{"compound": "RbBa2PuI8", "space_group": "P2/m", "method": "r2SCAN+U", "magnetisation [T]": 0.092}